Formula	Symmetry	Theory	Result
Y6GeSb2Se3	C2/m	r2SCAN+rVV10	mean energy of the filled antimony 5s states measured from the Fermi level -9.88 eV; Sb 5p PDOS per atom integrated over occupied states 3.9; mean energy of the filled antimony 5p states measured from the Fermi level -2.89 eV; Se 4p PDOS per atom integrated over occupied states 4.7; mean energy of the filled selenium 4p states measured from the Fermi level -4.82 eV
mercury tin selenide HgSnSe	Cmcm	r2SCAN+rVV10	mean energy of the filled selenium 4p states measured from the Fermi level -3.15 eV
sodium chromium protactinium selenide Na3Cr2PaSe6	C2/m	DFT (r2SCAN)	mean energy of the filled selenium 4p states measured from the Fermi level -3.52 eV
thallium copper telluride TlCuTe	P-6m2	r2SCAN+rVV10	mean energy of the filled tellurium 5s states measured from the Fermi level -11.66 eV; Te 5p PDOS per atom integrated over occupied states 4.5; mean energy of the filled tellurium 5p states measured from the Fermi level -3.08 eV
europium magnesium antimonide EuMg5Sb4	P-3m1	r2SCAN+rVV10	mean energy of the filled antimony 5p states measured from the Fermi level -2.88 eV
AgIn3As2Te2	P-4m2	r2SCAN+rVV10	mean energy of the filled tellurium 5p states measured from the Fermi level -2.74 eV
Au2UI8	P-1	r2SCAN+rVV10	mean energy of the filled iodine 5p states measured from the Fermi level -2.15 eV
BaSiAs3	P1	r2SCAN+rVV10	mean energy of the filled arsenic 4p states measured from the Fermi level -2.83 eV
La6GeSb5	C2/m	r2SCAN+rVV10	mean energy of the filled germanium 4p states measured from the Fermi level -0.60 eV; Sb 5s PDOS per atom integrated over occupied states 1.5; mean energy of the filled antimony 5s states measured from the Fermi level -8.21 eV; Sb 5p PDOS per atom integrated over occupied states 3.8; mean energy of the filled antimony 5p states measured from the Fermi level -1.42 eV
ZrTeS	Pm	r2SCAN+rVV10	mean energy of the filled sulfur 3p states measured from the Fermi level -4.07 eV